Calculated properties

C6H12FeN8O8 (P-1)
functional: r²SCAN+rVV10
electrons per atom (filled shells, Fe 3d): 6.5
band centre from the valence band top (filled shells, Fe 3d): -1.10 eV
electrons per atom (filled shells, C 2p): 2.3
band centre from the valence band top (filled shells, C 2p): -5.89 eV
electrons per atom (filled shells, O 2p): 4.7
band centre from the valence band top (filled shells, O 2p): -5.30 eV

rhombohedral BaZr(BO3)2 (barium zirconium borate) (R-3, rhombohedral), substitutional N on the O site (NO)
functional: r²SCAN with HSE06 band edges
transition level above valence band (+1/0): 1.17 eV
transition level below conduction band (+1/0): 4.89 eV
transition level above valence band (0/-1): 2.46 eV
transition level below conduction band (0/-1): 3.60 eV

orthorhombic CuMg2F6 (copper magnesium fluoride) (Cmce, orthorhombic)
functional: r²SCAN shifted to the HSE06 gap
refractive index at 589 nm (along a): 1.46
refractive index at 589 nm (along b): 1.43
refractive index at 589 nm (along c): 1.44

orthorhombic Ba2Pd3Si5 (barium palladium silicide) (Ibam, orthorhombic)
functional: r2SCAN
mean Bader basin volume (Ba): 23.6 Å³
mean Bader basin volume (Pd): 21.0 Å³
mean Bader basin volume (Si): 17.7 Å³

Na2CdSi2O6 (Pmn21)
functional: r2SCAN
nearest neighbours (Si–O): 1.58 Å
nearest neighbours (Cd–O): 2.11 Å
nearest neighbours (Na–O): 2.26 Å

Zn3Mo on amorphous Al2O3
functional: r²SCAN with HSE06 band edges
remark: a learned potential made the glass; doubtful
hole barrier: 4.47 eV

cubic CrIrGa2 intermetallic (Fm-3m, cubic)
functional: r2SCAN
colour CIELAB (L*): 72
colour CIELAB (a*): 2
colour CIELAB (b*): 1
colour CIELAB (C*): 2

AlN(10-10) covered by PtTe(0001)
functional: r²SCAN+rVV10
shortest distance across: 2.81 Å
interface dipole: -0.0774 eV

trigonal Au2CrO2 (gold chromium oxide) (P-3m1, trigonal), -0.5% equibiaxial strain in (0001)
functional: MS-PBEl
spin polarisation near the Fermi level: 85.56 %
largest spin moment on one atom: 2.668 μB

tetragonal ordered BaMg1.5Zn0.5Sn2 (P-4m2, tetragonal)
functional: r2SCAN
mean interband ε2 from 800 to 2500 nm: 11

RaSO4 (Pnma)
functional: r2SCAN
energy above hull: 0.0 meV/atom
cohesive energy: 5.05 eV/atom
density: 5.74 g/cm³
formation energy with spin-orbit coupling: -2.412 eV/atom
experiment: density 5.77 g/cm³, formation enthalpy -1471.1 kJ/mol (298 K)

triclinic Ca2O10Si2SnTi (P-1, triclinic)
functional: r2SCAN
mean on site force constant (Ca): 122 N/m
mean on site force constant (Ti): 367 N/m
mean on site force constant (Sn): 472 N/m
mean on site force constant (Si): 701 N/m
mean on site force constant (O): 279 N/m

orthorhombic Mg3CuZn2 intermetallic (Cmcm, orthorhombic)
functional: r2SCAN
volume: 17 Å³ per atom

tetragonal MgAg6Ga intermetallic (P4/mmm, tetragonal)
functional: r2SCAN
bulk modulus: 94 GPa

trigonal PdAuCuSn2 intermetallic (P3m1, trigonal)
functional: HSE06
density of states within about 0.2 eV of the Fermi level: 0.260 states/eV per atom

LaPt3Al2 (P6/mmm), (0001) surface, ending in LaAl2 over 3 Pt and, on the other side, ending in 3 Pt over LaAl2
functional: r2SCAN
mean surface energy: 1.67 J/m²
mean tensile surface stress averaged over directions: 1.4 N/m